Simulation summary

Within r2SCAN+rVV10, FeSe$_{2}$F$_{2}$ [Cmmm, no. 65] (remark: has imaginary modes; may be too low, without LO-TO splitting) is found to have a highest lattice vibrational frequency of 562 cm^-1.